Calculated properties

BiInTe2 [R3m]; r2SCAN+rVV10; lattice vibrational free energy at 50 K 11 meV atom⁻¹; lattice vibrational free energy at 100 K 0.0 meV atom⁻¹; lattice vibrational free energy at 200 K -37 meV atom⁻¹; lattice vibrational free energy at 298 K -87 meV atom⁻¹; lattice vibrational free energy at 600 K -284 meV atom⁻¹; lattice vibrational free energy at 1000 K -606 meV atom⁻¹
Co4Rh3Ir2 [C2/m]; r²SCAN; Co–Rh nearest-neighbor distance 2.51 Å; Co–Ir nearest-neighbor distance 2.61 Å